ZrNiH (zirconium nickel hydride) (Cmcm, orthorhombic) was studied in DFT (r2SCAN), where its incompressibility equals 150 GPa.
HfZr2N3 (hafnium zirconium nitride) (Immm, orthorhombic) was studied in DFT (r2SCAN), where its incompressibility equals 269 GPa.
intermetallic Y4Ir2Au (R-3m, rhombohedral) was studied in DFT (r2SCAN), where its incompressibility equals 101 GPa.
Within DFT (r2SCAN), TcCoGe4 (technetium cobalt germanide) (I4/mcm, tetragonal) is found to have an incompressibility of 156 GPa.
Y3MgIr2PdZn2 (Amm2, orthorhombic) was studied in DFT (r2SCAN), where its incompressibility equals 105 GPa.
intermetallic LaPd4Cu (Cmmm, orthorhombic) was studied in DFT (r2SCAN), where its incompressibility equals 134 GPa.
Ni4In3Bi3 (Pm) was studied in hybrid DFT (HSE06), where its incompressibility equals 74 GPa.
Within DFT (r2SCAN), intermetallic Ba2Mg6Al3 (P-62m, hexagonal) is found to have an incompressibility of 32 GPa.